Simulation summary

Q: What does r2SCAN+rVV10 give for melt-quenched amorphous TiNbO<sub>x</sub> (Ti:Nb = 53:47) (remark: a learned potential made the glass)?
A: The density is 4.248 g/cm³, the Young's modulus is 94.011 GPa, the mean coordination of the cations is 5.689, the mean bond length is 1.956 Å and the formation energy is -3.062 eV/atom.

Task: estimate the DFT (r2SCAN) result for CdNa<sub>2</sub>Sn [P6<sub>3</sub>/mmc, No. 194].
Answer: states at the Fermi level 0.059 per eV per atom

Task: estimate the hybrid DFT (HSE06) result for Be<sub>3</sub>Cd<sub>2</sub>F<sub>12</sub>Rb<sub>2</sub> [P2<sub>1</sub>3, No. 198].
Answer: calculated least direct gap 7.59 eV and calculated band gap with spin-orbit coupling 7.56 eV

Task: estimate the vdW-DF-C09 result for a carbon-for-sulfur substitution (CS) (site 3 of 4) in 6R-S<sub>2</sub>Ta (on 1 of 16 sublattice sites).
Answer: density of states within about 0.4 eV of the Fermi level 0.412 states/eV per atom

Task: estimate the r2SCAN+rVV10 result for a film of TiO<sub>2</sub>(101) (I4<sub>1</sub>/amd) on half-Heusler LiAlGe(110).
Answer: work of separation 0.906 J/m², shortest distance across 1.82 Å and interface dipole 1.18 eV

Q: What does r2SCAN+rVV10 give for As<sub>4</sub>Ba<sub>3</sub>Ta [Pnma, No. 62]?
A: The mean Bader charge (Ba) is 1.33 e, the mean Bader charge (Ta) is 1.29 e and the mean Bader charge (As) is -1.32 e.

Q: What does r2SCAN+D3(BJ) give for HfPtSe<sub>6</sub>Sn [R3, No. 146] ((0001)-plane biaxial strain: +1.2%)?
A: The volume is 25.1 Å³/atom.

Q: What does r2SCAN with hybrid band edges give for amorphous Lu0.6Y0.4O1.29N0.14 on 4H-SiC (remark: a learned potential made the glass; this method failed a lab check: barrier for electrons)?
A: The electron barrier is 0.144 eV.

Q: What does r2SCAN with HSE06 band edges give for a lanthanum-for-calcium substitution (LaCa) in AlBCaO<sub>4</sub> [Ccc2, No. 37] (growth conditions most conducive to defect formation) (remark: further charges may be stable)?
A: The formation energy with Fermi level at valence band top (charge +1) is -3.78 eV.

Q: What does DFT (r2SCAN) give for AsHf<sub>4</sub>Ni<sub>2</sub>P [Pm, No. 6]?
A: The colour CIELAB (L*) is 71, the colour CIELAB (a*) is 3, the colour CIELAB (b*) is 3 and the colour CIELAB (C*) is 4.

Q: What does DFT (r2SCAN) give for 2H-CuO<sub>2</sub>Sc [P6<sub>3</sub>/mmc, No. 194]?
A: The bulk modulus is 150 GPa.

Task: estimate the r2SCAN+rVV10 shifted to the HSE06 gap result for CsHfCl14 [P1].
Answer: calculated onset above band gap 0.04 eV, onset of direct absorption at 10 per μm 2.02 eV and efficiency of an ideal solar cell 0.5 μm thick by direct absorption 28.3 %

Task: estimate the DFT (r2SCAN) result for AgEuF<sub>6</sub>Fr<sub>2</sub> [Fm-3m, No. 225].
Answer: formation energy -2.98 eV/atom

Q: What does hybrid DFT (HSE06) give for CdLi<sub>2</sub>S<sub>2</sub>SiTe<sub>2</sub> [C2, No. 5]?
A: The calculated smallest direct gap is 2.735 eV.

Q: What does r2SCAN+rVV10 give for MgPa<sub>2</sub>Rb<sub>2</sub>Se<sub>6</sub> [C2/m, No. 12]?
A: The energy above hull is 30 meV/atom, the cohesive energy is 4.63 eV/atom, the density is 5.23 g/cm³ and the formation energy with spin-orbit coupling is -1.587 eV/atom.

Task: estimate the DFT (r2SCAN) result for Fe<sub>8</sub>RuSe<sub>15</sub> [R3, No. 146].
Answer: largest atomic moment 0.96 μB, magnetisation 0.00 T and lead of parallel spins over the best other order -1 meV per magnetic atom